DFT results

## LaYCu₂Si₂ [P-3m1]
HSE06 results
calculated bandgap: 0.0 eV

## Hf₅Si₃N [P6₃/mcm]
r2SCAN results
volume: 16 Å³/atom

## MgTeO3 [Pnma]
r2SCAN results
Te 5s orbital occupancy per atom: 1.4
mean energy of the filled tellurium 5s states measured from the valence band edge: -7.96 eV
Te 5p orbital occupancy per atom: 1.9
mean energy of the filled tellurium 5p states measured from the valence band edge: -4.65 eV
O 2p orbital occupancy per atom: 5.2
mean energy of the filled oxygen 2p states measured from the valence band edge: -3.10 eV

## CaZnSn [F-43m]
PET-MAD-S 1.6 (machine-learned potential) results
longitudinal acoustic velocity (polycrystalline average): 4.068 km s⁻¹
aggregate shear-wave velocity VS: 2.369 km s⁻¹
Debye temperature from elastic constants: 268.9 K

## GaS/PbFI van der Waals heterostructure
r²SCAN+rVV10 results
Eb: 10.9 meV/Å^2
interlayer distance d: 3.64 Å
interfacial dipole shift: 0.0250 eV

## V₃PdAu₂ [C2/m], double counting: fixed, bands: pbesol, kelvin: 600
PBEsol+DMFT at 600 K with a fixed double counting results
smaller of the magnetic-ion shares of the valence and conduction band edge states in DMFT, taken as 0 when no gap exists or a wide band sets it: 0.00 %

## Y₄IrAg [F-43m]
r2SCAN results
volume: 26 Å³/atom

## Fm-3m ThSe(100) on P-3m1 HfS2(0001)
r²SCAN+rVV10 results
remark: this method failed a lab check: work of separation
work of interfacial separation: 1.00 J/m2

## TiNiRh₂ [Cmcm]
r2SCAN results
energy gain of the FM state over the most stable alternative spin configuration: 22 meV per magnetic atom

## Na₃Ba₂US₆ [C2/m]
r²SCAN+rVV10 results
magnitude of ms(U) with SOC: 1.10 μ_B

## VRuP2 [Pmc21]
r2SCAN results
elastic stiffness C11: 245 GPa
elastic stiffness C12: 122 GPa
elastic stiffness C13: 100 GPa
elastic stiffness C22: 328 GPa
elastic stiffness C23: 138 GPa
elastic stiffness C33: 332 GPa

## Rb₂BaNpTe₄ [P2/m]
r²SCAN+rVV10 shifted to the HSE06 gap results
calculated absorption edge offset above Eg: 0.37 eV
lowest photon energy with direct absorption coefficient α_dir ≥ 10 μm⁻¹: 1.70 eV
direct contribution to the absorption coefficient at 589 nm: 12 per μm
photovoltaic efficiency limit of a 0.5 μm film from direct optical transitions: 22.1 %

## YIrSn [Pnma]
r2SCAN results
frequency of the highest phonon mode: 198 cm⁻¹
mean phonon frequency: 125 cm⁻¹
first-moment Debye temperature: 240 K
largest frequency gap in the phonon band structure: 0 cm⁻¹
zero-point energy (ZPE): 23.2 meV per atom
cV(298 K): 0.181 J/g·K

## ScI3 [R-3], interstitial Sc, in the growth that favours it most
r²SCAN+rVV10 with HSE06 band edges results
remark: further charges may be stable
energy of defect formation with the Fermi level at the gap centre: -1.14 eV

## Cs₂Be₃Se₄ [Ibam]
r²SCAN shifted to the HSE06 gap results
zero-frequency electronic refractive index: 2.16
clamped-ion dielectric permittivity ε(∞): 4.66
index of refraction n for 589 nm light: 2.23
long-wavelength refractive-index anisotropy: 0.043
Δn at 589 nm: 0.048
Abbe coefficient: 22

## NaCuTiS₃ [Pnma]
r²SCAN+rVV10 results
formation energy per atom: -1.3 eV atom⁻¹